Task: estimate the r2SCAN result for MnFe6Ga6 (space group Immm).
Answer: manganese 3d occupation number per atom 5.6, Mn 3d-band center vs. EF (occupied states) -3.06 eV, iron 3d occupation number per atom 6.8, Fe 3d-band center vs. EF (occupied states) -2.54 eV, gallium 4s occupation number per atom 1.2 and Ga 4s-band center vs. EF (occupied states) -6.78 eV

Task: estimate the r2SCAN result for Zr2VRu5B2 (space group P4/mbm).
Answer: zirconium 4d occupation number per atom 2.9, Zr 4d-band center vs. EF (occupied states) -2.72 eV, vanadium 3d occupation number per atom 3.7, V 3d-band center vs. EF (occupied states) -2.30 eV, ruthenium 4d occupation number per atom 7.3 and Ru 4d-band center vs. EF (occupied states) -2.75 eV

Q: What does r2SCAN give for Nb3Fe5B2 (space group P4/mbm)?
A: The niobium 4d occupation number per atom is 4.2, the Nb 4d-band center vs. EF (occupied states) is -2.88 eV, the iron 3d occupation number per atom is 6.8, the Fe 3d-band center vs. EF (occupied states) is -2.24 eV, the boron 2p occupation number per atom is 2.7 and the B 2p-band center vs. EF (occupied states) is -4.21 eV.

Task: estimate the r2SCAN result for Al3RhS6 (space group R-3).
Answer: aluminum 3p occupation number per atom 1.7, rhodium 4d occupation number per atom 7.8, rhodium 4d band centre (filled states only, valence band top at zero) -2.42 eV, sulfur 3p occupation number per atom 4.6 and sulfur 3p band centre (filled states only, valence band top at zero) -2.89 eV

Task: estimate the r2SCAN result for SnGeSiO6 (space group P312).
Answer: tin 5s occupation number per atom 0.7, tin 5s band centre (filled states only, valence band top at zero) -7.19 eV, tin 5p occupation number per atom 0.9, tin 5p band centre (filled states only, valence band top at zero) -4.60 eV, germanium 4s occupation number per atom 0.6 and germanium 4s band centre (filled states only, valence band top at zero) -7.78 eV

Task: estimate the r2SCAN result for YZn3Ga2 (space group C2/m).
Answer: gallium 4p occupation number per atom 3.1 and Ga 4p-band center vs. EF (occupied states) -3.20 eV

Task: estimate the r2SCAN result for MgCd2TeO6 (space group P2_1/c).
Answer: oxygen 2p occupation number per atom 5.2 and oxygen 2p band centre (filled states only, valence band top at zero) -2.28 eV

Task: estimate the r2SCAN+rVV10 result for C24H46Cl2P2Pt (space group P-1).
Answer: chlorine 3p occupation number per atom 5.5 and chlorine 3p band centre (filled states only, valence band top at zero) -2.22 eV